Computed values

| compound | symmetry | case | functional | result |
|---|---|---|---|---|
| YOBr | R3̄m, rhombohedral | temperature: 300 | Boltzmann equation in PET-MAD, on a structure that the potential relaxed and DFT didn't | mean lattice thermal conductivity at 300 K by the Boltzmann equation in a learned potential 10.11 W/(m K); mean lattice thermal conductivity with one isotope of each element at 300 K by the Boltzmann equation in a learned potential 10.21 W/(m K); mean width of the phonons, as a share of their frequency, at 300 K by the Boltzmann equation in a learned potential 1.4 %; share of the lattice thermal conductivity that is tunnelling between modes at 300 K by the Boltzmann equation in a learned potential 1 %; share of the heat-carrying phonons' scattering that is by four-phonon collisions at 300 K by the Boltzmann equation in a learned potential 6 %; free path beyond which half of the heat is carried at 300 K by the Boltzmann equation in a learned potential 59.9 nm |
| sodium rhodium hydride (NaRhH₃) | P6₃/mmc, hexagonal | - | r²SCAN | net magnetic moment 0.00 μB/atom |